Simulation summary

compound  space group  theory  result
BaAgPuSe3  Cmcm  r²SCAN+rVV10  hole eff. mass (c direction) 0.53 m_0; a-axis hole effective mass 0.96 m_0; m_h* along b 2.3 m_0
TiGa2BaO6  No. 15  DFT (r2SCAN)  effective mass of holes normal to the (100) plane 2.6 m_0; hole eff. mass (c direction) 8.7 m_0; m_h* along b 11 m_0
In2SnS5  P1  r²SCAN+rVV10  effective hole mass 8° away from the [11−1] direction 0.59 m_0; effective hole mass 20° away from the [011] direction 4.2 m_0; effective hole mass 21° away from the [1−10] direction 7.7 m_0
Ca2NaKBr6  No. 146  r²SCAN+rVV10  basal-plane hole effective mass 6.1 m_0; hole eff. mass (c direction) 3.8 m_0
Ni2CeF8  No. 12  r²SCAN+U  a-axis hole effective mass 1.9 m_0; m_h* along b 3.8 m_0
KN2SO2F5  P21/m  r²SCAN+rVV10  a-axis hole effective mass 8.0 m_0; m_h* along b 14 m_0
Ca5AsN5  No. 57  DFT (r2SCAN)  a-axis hole effective mass 2.2 m_0; hole eff. mass (c direction) 2.6 m_0; m_h* along b 4.9 m_0
InPdTlF6  No. 5  DFT (r2SCAN)  m_h* along b 27 m_0; hole eff. mass (c direction) 34 m_0; effective mass of holes normal to the (100) plane 50 m_0
TaK2Cl6  No. 139  r²SCAN+rVV10  basal-plane hole effective mass 25 m_0
NpNiKS3  No. 63  DFT (r2SCAN)  a-axis hole effective mass 0.76 m_0
VTiNaCl6  No. 15  r²SCAN+U  a-axis hole effective mass 12 m_0; m_h* along b 15 m_0; hole eff. mass (c direction) 30 m_0
TcFeAcO6  No. 149  r²SCAN+U  basal-plane hole effective mass 3.2 m_0